DFT results

Compound & Space group & Functional & Result \\
\hline
C$_{10}$H$_{10}$Br$_4$N$_2$Pt & C2/m, no. 12 & r2SCAN+D3(BJ) & unit-cell volume (Z = 2) 673.9 Å³ \\
In2AlAs3 & I-4m2 & r2SCAN+rVV10 & unit-cell volume 314.0 Å³; number of atoms in the cell 12 \\